First-principles data

| Formula | Symmetry | System | Method | Hill-averaged Poisson ratio | Aggregate compressional wave velocity VP [km/s] | Polycrystalline transverse sound velocity [km/s] | θD from the mean sound velocity [K] |
|---|---|---|---|---|---|---|---|
| TiMnCoSn | F-43m | - | HSE | 0.229 | 6.626 | 3.930 | 544.2 |
| Ba₂O₆ScSn | Fm3̄m, #225 | - | GGA-PBEsol | 0.281 | 6.125 | 3.381 | 463.1 |
| SnV | P2₁3, #198 | with the lattice vectors of VGe | r²SCAN | 0.386 | 6.560 | 2.825 | 392.4 |
| CoRu₇ | Fm3̄m, #225 | - | HSE | 0.232 | 7.239 | 4.276 | 601.4 |
| V3Ni | Pm-3n | - | GGA-PBEsol | 0.295 | 7.051 | 3.800 | 548.2 |
| BaKSb | F4̄3m, #216 | - | GGA-PBEsol | 0.297 | 3.033 | 1.631 | 152.6 |
| Nb₃W₅ | Im3̄m, #229 | - | GGA-PBEsol | 0.317 | 5.236 | 2.708 | 356.3 |
| MoO₆Ra₂Y | Fm3̄m, #225 | - | GGA-PBEsol | 0.267 | 5.627 | 3.171 | 426.9 |